- MgPb2S3 in I4/mmm, no. 139: MACE-MPA-0 (machine-learned potential) energy of formation -0.76 eV per atom
- Ca5AgCl12 in C2/m: r²SCAN+rVV10 energy of formation -2.39 eV per atom
- In5NAs3Sb in R3m, no. 160: r2SCAN energy of formation -0.12 eV per atom
- FeMn3Li4O8 in R-3m, no. 166: r²SCAN+U energy of formation -2.05 eV per atom